DFT results

When the (131) surface of Ti6ON5 (C2/m) is calculated with BEEF-vdW, on RPBE's structures, the BEEF-vdW-computed energy of adsorption for CO is -0.83 eV.